Simulation summary

Task: estimate the r2SCAN with HSE06 band edges result for a substitutional fluorine impurity at the selenium site in bismuth copper oxyselenide [P4/nmm].
Answer: (+1/0) level relative to the valence band maximum 1.13 eV and (+1/0) level's depth below the conduction band minimum 0.00 eV